| Formula | Functional | Remark | Electron barrier [eV] |
|---|---|---|---|
| Fd-3m HfW2(111) on F-43m InSb(111)A | r2SCAN+rVV10 with HSE06 band edges | this method failed a lab check: a barrier's change between two metals on one substrate | -0.02 |